{"compound": "CaC6", "space_group": "P63/mmc, No. 194", "system": "spin-orbit: if heavy", "method": "r2SCAN meta-GGA", "ω_log (r2SCAN, with any SOC correction) [meV]": 32.2, "intrinsic London penetration depth from r²SCAN, with any correction for spin-orbit coupling [nm]": 45, "coherence length ξ of the defect-free superconductor from r2SCAN, with any correction for spin-orbit interaction [nm]": 43, "r2SCAN Fermi-surface spread of the superconducting gap Δk, including any spin-orbit correction [%]": 58, "product λ⟨ω²⟩ of EPC constant and mean square phonon frequency in r2SCAN, with any SOC correction [meV²]": 4684, "pair-breaking current density in the absence of defects [MA/cm²]": 115}
{"compound": "GeP3", "space_group": "R-3m", "system": "spin-orbit: if heavy", "method": "r2SCAN meta-GGA", "ω_log (r2SCAN, with any SOC correction) [meV]": 18.0, "intrinsic London penetration depth from r²SCAN, with any correction for spin-orbit coupling [nm]": 54, "coherence length ξ of the defect-free superconductor from r2SCAN, with any correction for spin-orbit interaction [nm]": 3543, "product λ⟨ω²⟩ of EPC constant and mean square phonon frequency in r2SCAN, with any SOC correction [meV²]": 247}
{"compound": "NiZnGe", "space_group": "F-43m, No. 216", "system": "spin-orbit: if heavy", "method": "r2SCAN meta-GGA", "ω_log (r2SCAN, with any SOC correction) [meV]": 14.0, "intrinsic London penetration depth from r²SCAN, with any correction for spin-orbit coupling [nm]": 29, "coherence length ξ of the defect-free superconductor from r2SCAN, with any correction for spin-orbit interaction [nm]": 1729, "product λ⟨ω²⟩ of EPC constant and mean square phonon frequency in r2SCAN, with any SOC correction [meV²]": 133}